First-principles data

We ran Stillinger-Weber (force field) on Hg₂Cd₃Se₅ (I-4m2, No. 119) and found that its unit cell volume is 557.3 Å³ and its number of formula units Z is 2.